First-principles data

Formula	Symmetry	System	Functional	Remark	net magnetic moment μ [μ_B/atom]
Rb3MnSc2Se6	C2/m	-	r2SCAN+rVV10	-	0.00
A-type americium sesquioxide	-	-	r2SCAN	-	0.00
NdRh2P2	P4/nmm	-	mBEEF	doubtful: the cell isn't fully relaxed	0.68
TiBrI2	Ama2	[010] axis strained uniaxially by +2%	LDA	doubtful: the k-mesh, or the interpolation on it, may be too coarse	0.12